Calculated properties

crystal, symmetry, case, functional, frequency below which heat is carried (50%) [cm-1], frequency below which heat is carried (90%) [cm-1]
monoclinic AgO, -, at 600 K, r2SCAN meta-GGA, 78, 240
BaAu₂SnS₄, "C222₁, #20", at 300 K, r²SCAN+rVV10, 26, 63
ordered BeSe₀.₅S₀.₅, "P-4m2, #115", at 300 K, r2SCAN meta-GGA, 86, 206
Cs₃GdSb₂O₆, "P-3m1, #164", at 600 K, r2SCAN meta-GGA, 34, 139
Mn3PSe8, R-3m, at 600 K, r²SCAN+rVV10, 51, 111
Sr₃GaP₃, "Cmce, #64", at 300 K, r²SCAN+rVV10, 38, 77
BaCaFeN2, C2/m, at 300 K, r2SCAN meta-GGA, 44, 101
rankinite (Ca₃Si₂O₇), -, at 600 K, r2SCAN meta-GGA, 66, 440
K₂CuNbS₄, "Fddd, #70", at 300 K, r²SCAN+rVV10, 44, 168
BaTm2O4, Pnma, at 300 K, r2SCAN meta-GGA, 58, 136
RbY₃F₁₀, "Fm-3m, #225", at 600 K, r2SCAN meta-GGA, 55, 190
YAlGeO₅, "Pbam, #55", at 600 K, r2SCAN meta-GGA, 87, 311
LaNiTeO₆, "C2, #5", at 300 K, r²SCAN+U, 64, 189
CN, "Pnnm, #58", at 300 K, r2SCAN meta-GGA, 261, 604
YMn₂O₅, "Pbam, #55", at 300 K, r²SCAN+U, 78, 194
K2Zn2Be2Si3O11, Imma, at 600 K, r2SCAN meta-GGA, 54, 394